Calculated properties

compound	symmetry	case	theory	mean atomic volume [A^3/atom]
Sc5Ge2.25Sn0.75	#193	randomly mixed alloy	r²SCAN	20.9